First-principles data

We ran r2SCAN with HSE06 band edges on the NbCr₂/AlGaN₂(0001) metal-semiconductor junction (remark: this method failed its lab check) and found that its Schottky barrier to the conduction band is 1.40 eV and its Schottky barrier to the valence band is 2.79 eV. We ran r2SCAN+rVV10 with HSE06 band edges on Fm-3m LaTe(100) on P2/c MgWO4(11-1) (remark: this method failed a lab check: a barrier's change between two metals on one substrate) and found that its Schottky barrier to the conduction band is 0.272 eV and its Schottky barrier to the valence band is 4.54 eV. When P63/mmc Ti3Al(0001) on R-3m B6P(0001) is calculated with r2SCAN+rVV10 with HSE06 band edges (remark: this method failed a lab check: a barrier's change between two metals on one substrate), the Schottky barrier to the conduction band is 0.926 eV and the Schottky barrier to the valence band is 2.28 eV. We ran r2SCAN+rVV10 with HSE06 band edges on the Fm3̄m Pd(100)/P6₃mc InN(101̄0) contact, coincidence cell 3 (remark: this method failed a lab check: a barrier's change between two metals on one substrate) and found that its Schottky barrier to the conduction band is -0.434 eV and its Schottky barrier to the valence band is 1.12 eV. When the MoN/Ga₂AsSb(110) metal-semiconductor junction is calculated with r2SCAN with HSE06 band edges (remark: this method failed a lab check: a barrier's change between two contacts on one III–V crystal; this method failed a lab check: a barrier's change between two nitrides or other such compounds on Si or Ge), the Schottky barrier to the conduction band is -0.18 eV and the Schottky barrier to the valence band is 0.59 eV. We ran r2SCAN on Co in place of Ni at the interface of NiGe(101) on Ge(111) (1.79×10¹⁴ per cm²) (remark: an idealized interface; this method failed its lab check) and found that its electron barrier height is 0.26 eV and its p-type Schottky barrier height is 0.10 eV. We ran r2SCAN+rVV10 with HSE06 band edges on the I4/m Ta₄N₅(001)/Fm3̄m CaSe(100) contact (remark: this method failed a lab check: a barrier's change between two metals on one substrate) and found that its Schottky barrier to the conduction band is 0.36 eV and its Schottky barrier to the valence band is 2.49 eV. We ran r2SCAN+rVV10 with HSE06 band edges on the Pm3̄m CoAl(110)/Pnma YScO₃(001) contact (remark: this method failed a lab check: a barrier's change between two metals on one substrate) and found that its Schottky barrier to the conduction band is 3.20 eV and its Schottky barrier to the valence band is 3.10 eV.